Computed values

* HfGeS (P4/nmm): r2SCAN+rVV10 ρ 9.11 g/cm3, energy relative to competing phases -63 meV atom⁻¹, cohesive energy (E_coh) 5.84 eV per atom, D(EF) 0.13 per eV per atom; vs experimental value: density = 9.09 g/cm³ (tetragonal, X-ray density)